Calculated properties

| compound | space group | theory | result |
|---|---|---|---|
| B1 magnesium selenide | - | PBEsol | unit cell volume (8 atoms) 161.7 Å³ |
| AgAlO2 | P4/mmm | vdW-DF-cx | unit cell volume 48.67 Å³; number of atoms in the cell 4 |
| tetragonal PbTi₂Sr₃O₉ | P4/mmm, No. 123 | PBE | unit cell volume (15 atoms) 200.5 Å³; volume per atom 13.37 Å³ |
| La3Ru8B6 | Fmmm | PBE | unit cell volume 963.5 Å³; number of atoms in the cell 68 |
| tetragonal SnAg₂SrSi | I4mm, No. 107 | HSE06 | unit cell volume 229.6 Å³; number of atoms in the cell 10 |
| rhombohedral PbSi₉ | R3m, No. 160 | PBE | unit cell volume (hexagonal axes, Z = 3) 662.8 Å³ |
| monoclinic TiNaKO₃ | C2/c, No. 15 | PBEsol | unit cell volume (24 atoms) 341.4 Å³; volume per atom 14.22 Å³ |
| monoclinic NbTi₅C₃N₃ | Cm, No. 8 | PET-OMat-S (machine-learned potential) | unit cell volume (Z = 2) 243.8 Å³; volume per atom 10.16 Å³ |